Calculated properties

Compound; Functional; Remark; Result
rutile CoF2 (100) on top of orthorhombic LaGaO3 (100); r2SCAN+rVV10; -; "work of separation per unit area 1.90 J/m2; shortest interatomic distance across the interface 1.90 Å; interfacial dipole shift 1.07 eV"
SnSe (100) [Pnma] on top of cubic GaAs (111)A, lattice match 2; r2SCAN+rVV10; -; "work of separation per unit area 0.514 J/m2; shortest interatomic distance across the interface 2.62 Å; interfacial dipole shift 0.0491 eV"
cubic PtAl (100) on top of cubic PbSe (100); r2SCAN+rVV10; this method failed a lab check: work of separation; work of separation per unit area 0.99 J/m2
half-Heusler YPtSb (100) on top of cubic Xe (100); r2SCAN+rVV10; -; "work of separation per unit area 0.199 J/m2; shortest interatomic distance across the interface 3.54 Å; interfacial dipole shift 0.666 eV"
aluminium diboride-structured ScB2 (10−11)/Ca (111) interface; r2SCAN+rVV10; -; "interface separation energy 1.79 J/m2; metal–substrate work of adhesion W_a (not exceeding 2σ_metal) 1.12 J/m2; θ_c 0 deg; interface distance d_int 2.29 Å"
tetragonal NbPd3 (112) on top of rhombohedral MgPSe3 (0001); r2SCAN+rVV10; this method failed a lab check: work of separation; work of separation per unit area 1.28 J/m2
tetragonal Bi2O2Se (101) on top of orthorhombic SnS (100); r2SCAN+rVV10; -; "work of separation per unit area 0.48 J/m2; shortest interatomic distance across the interface 2.21 Å"
P6222 NbGe2(0001) on Pm-3m Ti3InN(111); r2SCAN+rVV10; -; "work of separation per unit area 4.19 J/m2; shortest interatomic distance across the interface 2.63 Å; work function of NbGe2 minus that of Ti3InN -0.22 eV"
monoclinic Ni3Sn4 (001) on top of cubic SiC2N4 (110); r2SCAN+rVV10; this method failed a lab check: work of separation; work of separation per unit area 0.406 J/m2
hexagonal Pt2Si3 (10-10) on top of orthorhombic CoAsS (010); r2SCAN+rVV10; this method failed a lab check: work of separation; work of separation per unit area 1.38 J/m2
cubic MgAu (110) on top of bcc W (110); r2SCAN+rVV10; -; "work of separation per unit area 3.50 J/m2; shortest interatomic distance across the interface 2.79 Å; work function of MgAu minus that of W -0.777 eV"
tetragonal Pb2ZrTiO6 (110) [perovskite (100)] on top of tetragonal BaZrN2 (001); r2SCAN+rVV10; -; "work of separation per unit area 3.09 J/m2; shortest interatomic distance across the interface 2.01 Å; interfacial dipole shift 2.34 eV"